compound & space group & system & theory & remark & result \\
\hline
GeSe₂O₆ & Pa-3, #205 & N at the O position (N_O) & HSE06 & - & (2+/3+) defect level above the top of the valence band 0.74 eV; (2+/3+) defect level below the bottom of the conduction band 4.35 eV; (-/0) defect level above the top of the valence band 2.57 eV; (-/0) defect level below the bottom of the conduction band 2.53 eV \\
HfO2 & Pca21 & interstitial Pd & r2SCAN with HSE06 band edges & further charges may be stable & (2+/4+) defect level above the top of the valence band 1.20 eV; (2+/4+) defect level below the bottom of the conduction band 4.88 eV; (+/2+) defect level above the top of the valence band 2.46 eV; (+/2+) defect level below the bottom of the conduction band 3.62 eV; (0/+) defect level above the top of the valence band 2.78 eV; (0/+) defect level below the bottom of the conduction band 3.30 eV \\
NbBaSbO₆ & P-31c, #163 & K at the Ba position (K_Ba) & DD-RSH-CAM & - & (0/+) defect level above the top of the valence band 1.65 eV; (0/+) defect level below the bottom of the conduction band 4.29 eV; (-/0) defect level above the top of the valence band 1.84 eV; (-/0) defect level below the bottom of the conduction band 4.10 eV \\
wurtzite AlN & P63mc & N vacancy & HSE06 & - & (2+/3+) defect level above the top of the valence band 0.83 eV; (2+/3+) defect level below the bottom of the conduction band 4.77 eV; (+/2+) defect level above the top of the valence band 0.92 eV; (+/2+) defect level below the bottom of the conduction band 4.68 eV; (0/+) defect level above the top of the valence band 4.24 eV; (0/+) defect level below the bottom of the conduction band 1.36 eV \\
a-La₂₀Al₂₀O₆₀ & - & H at the O position (H_O), mean across sites & HSE06 & this method failed its lab check; a learned potential made the glass; the carrier often lies away from the defect & (0/+) defect level above the top of the valence band 4.78 eV; (0/+) defect level below the bottom of the conduction band 0.49 eV; (-/0) defect level above the top of the valence band 4.46 eV; (-/0) defect level below the bottom of the conduction band 0.80 eV; (-/+) defect level above the top of the valence band 4.62 eV; (-/+) defect level below the bottom of the conduction band 0.65 eV \\
zinc blende SiGe & - & As at the Si position complexed with C at the Si position (As_Si–C_Si), long-range-ordered alloy & r²SCAN & As_Si–C_Si(+1) can rearrange into a lower defect; at or just beyond a band edge in HSE06 & (0/+) defect level above the top of the valence band 0.80 eV \\
Zn₂MoO₇Te & P2₁, #4 & Al at the Zn position (Al_Zn), 2a (0.02, 0, 0.26) & HSE06 & - & (0/+) defect level above the top of the valence band 4.19 eV; (0/+) defect level below the bottom of the conduction band 0.61 eV; (-/0) defect level above the top of the valence band 4.30 eV; (-/0) defect level below the bottom of the conduction band 0.50 eV \\
SrCa4O5 & C2/m & N on O's site, site 2c at 0 0 0.5 & HSE06 & - & (+/2+) defect level above the top of the valence band 0.75 eV; (+/2+) defect level below the bottom of the conduction band 4.41 eV; (0/+) defect level above the top of the valence band 1.07 eV; (0/+) defect level below the bottom of the conduction band 4.09 eV; (-/0) defect level above the top of the valence band 2.42 eV; (-/0) defect level below the bottom of the conduction band 2.74 eV \\
SbO₅As & P2₁2₁2₁, #19 & Fe at the Sb position (Fe_Sb) & r2SCAN with HSE06 band edges & - & (0/+) defect level above the top of the valence band 0.86 eV; (0/+) defect level below the bottom of the conduction band 3.10 eV; (-/0) defect level above the top of the valence band 2.35 eV; (-/0) defect level below the bottom of the conduction band 1.62 eV; (2-/-) defect level above the top of the valence band 3.19 eV \\
VAlO₄ & I-4, #82 & vanadium-on-Al antisite & HSE06 & - & (+/2+) defect level above the top of the valence band 1.30 eV; (+/2+) defect level below the bottom of the conduction band 3.72 eV; (0/+) defect level above the top of the valence band 2.67 eV; (0/+) defect level below the bottom of the conduction band 2.34 eV \\
SrBa₃O₄ & Cmmm, #65 & K at the Ba position (K_Ba), 2a (0, 0, 0) & r2SCAN with HSE06 band edges & further charges may be stable & (-/0) defect level above the top of the valence band 0.20 eV; (-/0) defect level below the bottom of the conduction band 3.20 eV \\
zinc blende GaSb & F-43m, #216 & Be at the Ga position complexed with a Sb-site vacancy (Be_Ga–V_Sb) & HSE06 & - & (0/2+) defect level above the top of the valence band 0.11 eV; (0/2+) defect level below the bottom of the conduction band 0.65 eV \\